DFT results

CoOF (P4_12_12), spins 90° spiral; LDA (remark: doubtful); energy referenced to the solution from a parallel initial spin alignment 20.63 meV per Co atom